With PET-MAD-S 1.6 (machine-learned potential), we obtain for LuSc2F9 (R-3) (remark: doubtful: the cell and its end members may not have kept one structure) an energy relative to the composition-weighted average of LuF3 and ScF3 in their P-3m1 forms of -1.774 meV per atom.